DFT results

With PBE, we obtain for NbTiSiGe [Pmmm] a volume of the conventional unit cell (Z = 1) of 63.97 Å³ and a volume per atom of 15.99 Å³.
With SevenNet-0+D3(BJ) (machine-learned potential), we obtain for lithium indate [P4/nmm] a volume of the conventional unit cell of 93.85 Å³, a number of atoms in the cell of 8 and a volume per atom of 11.73 Å³.